Simulation summary

Sr2PdPt4Sn3 (P-4m2, No. 115); r2SCAN; conventional cell volume 221.8 Å³; number of atoms in the cell 10; volume per atom 22.18 Å³
CoPt3CuNi3 (C2, No. 5); r2SCAN; volume of the conventional unit cell (32 atoms) 406.4 Å³
CrB2 (R-3m, No. 166); r2SCAN; unit cell volume (hexagonal axes) 139.5 Å³; number of formula units Z 6; volume per atom 7.750 Å³
Ni2Ge3Si (Aem2, No. 39); r2SCAN; volume of the unit cell (24 atoms) 344.0 Å³
RbVS2 (R-3m, No. 166); PET-OMat-S (machine-learned potential); unit cell volume (hexagonal axes) 264.3 Å³; number of formula units Z 3; volume per atom 22.02 Å³
PbNiAsO4 (P-1, No. 2); PBE+U; volume of the conventional unit cell 246.4 Å³; number of atoms in the cell 14
Mg6Cd2SeS7 (P3m1); r2SCAN; cell volume V 380.0 Å³; number of formula units Z 1
TeS3 (Im-3m, No. 229); optB88-vdW; volume of the unit cell 173.9 Å³; number of atoms in the cell 8
Si; HSE06; cell volume 161.0 Å³; number of atoms in the cell 8; volume per atom 20.13 Å³
TbCl2F (C2/c, No. 15); rev-vdW-DF2; unit-cell volume (Z = 4) 329.3 Å³
RbSr2NbO5 (Immm, No. 71); r2SCAN; unit-cell volume (18 atoms) 289.8 Å³
FeCu4S4 (I-42m); PBEsol; cell volume (18 atoms) 288.6 Å³